First-principles data

Crystal & Space group & Functional & Result \\
\hline
ZrNi$_5$P$_2$ & Immm & DFT-r2SCAN & unit cell volume (16 atoms) 194.4 Å³ \\
Th$_3$O$_4$Se$_2$ & I4/mmm & r2SCAN+rVV10 & unit cell volume 316.3 Å³; number of formula units Z 2 \\
C15 ZrCr$_2$ & Fd$\bar{3}$m & DFT-PBEsol & unit cell volume (24 atoms) 349.9 Å³ \\
Ag$_2$ZnRuO$_4$ & P$\bar{1}$ & DFT-r2SCAN & unit cell volume 199.5 Å³; number of atoms in the cell 16 \\
cubic ruthenium ditelluride & - & DFT-r2SCAN & unit cell volume (Z = 4) 267.2 Å³; volume per atom 22.27 Å³ \\
BaLaGaO$_4$ & P2$_1$2$_1$2$_1$ & DFT-HSE06 & unit cell volume 429.0 Å³; number of atoms in the cell 28; volume per atom 15.32 Å³ \\
K$_2$N$_2$O$_3$S$_3$ & Pm & revPBE & unit cell volume (10 atoms) 232.6 Å³ \\
fcc hafnium & - & SCAN & unit cell volume 86.90 Å³; number of atoms in the cell 4 \\